Calculated properties

We ran r2SCAN meta-GGA on Ru7Sc4As6 [Im-3m] and found that its shear modulus G is 104 GPa, its elastic modulus (E) is 262 GPa, its Poisson coefficient is 0.26, its crystal density is 8.35 g/cm3, its inverse volume compressibility is 183 GPa and its universal elastic anisotropy index is 0.01.
When Ba6Sb3O2 [I4/mmm] is calculated with r2SCAN+rVV10, the shear modulus G is 15.4 GPa, the elastic modulus (E) is 40.5 GPa, the Poisson coefficient is 0.32, the crystal density is 5.22 g/cm3, the inverse volume compressibility is 36.7 GPa and the universal elastic anisotropy index is 0.82.
We ran r2SCAN+rVV10 on Bi3Mg3La [R-3] and found that its shear modulus G is 23.9 GPa, its elastic modulus (E) is 59.0 GPa, its Poisson coefficient is 0.23, its crystal density is 6.18 g/cm3, its inverse volume compressibility is 36.9 GPa and its universal elastic anisotropy index is 0.25.
We ran r2SCAN meta-GGA on BiYSiO5 [Pbca] and found that its shear modulus G is 62.7 GPa, its elastic modulus (E) is 160 GPa, its Poisson coefficient is 0.28, its crystal density is 6.31 g/cm3, its inverse volume compressibility is 119 GPa and its universal elastic anisotropy index is 0.22.
When Cr3Si-type PtMo3 is calculated with r2SCAN meta-GGA, the shear modulus G is 86.0 GPa, the elastic modulus (E) is 234 GPa, the Poisson coefficient is 0.36, the crystal density is 13 g/cm3, the inverse volume compressibility is 283 GPa and the universal elastic anisotropy index is 2.0.
When Rh5Zr [Cmmm] is calculated with r2SCAN meta-GGA, the shear modulus G is 120 GPa, the elastic modulus (E) is 309 GPa, the Poisson coefficient is 0.29, the crystal density is 11.4 g/cm3, the inverse volume compressibility is 241 GPa and the universal elastic anisotropy index is 0.37.
When Zr3La2Si4 [P21/c] is calculated with r2SCAN meta-GGA, the shear modulus G is 64 GPa and the elastic modulus (E) is 158 GPa.
We ran r2SCAN meta-GGA on NiRuP [F-43m] and found that its shear modulus G is 101 GPa, its elastic modulus (E) is 266 GPa, its Poisson coefficient is 0.32, its crystal density is 8.29 g/cm3, its inverse volume compressibility is 240 GPa and its universal elastic anisotropy index is 0.61.
When Au4CuTi [Pmmm] is calculated with r2SCAN meta-GGA, the shear modulus G is 34.2 GPa, the elastic modulus (E) is 95.5 GPa, the Poisson coefficient is 0.40, the crystal density is 15.2 g/cm3, the inverse volume compressibility is 152 GPa and the universal elastic anisotropy index is 3.0.
When Y2IrAl [P21/m] is calculated with r2SCAN meta-GGA, the shear modulus G is 28.1 GPa, the elastic modulus (E) is 75.4 GPa, the Poisson coefficient is 0.34, the crystal density is 7.02 g/cm3, the inverse volume compressibility is 76.9 GPa and the universal elastic anisotropy index is 0.79.
We ran r2SCAN meta-GGA on CaMn6GaGe5 [P-6m2] and found that its shear modulus G is 64 GPa.
When Ni4Zr3As4 [Pm] is calculated with r2SCAN meta-GGA, the shear modulus G is 67.5 GPa, the elastic modulus (E) is 175 GPa, the Poisson coefficient is 0.30, the crystal density is 7.56 g/cm3, the inverse volume compressibility is 143 GPa and the universal elastic anisotropy index is 0.13.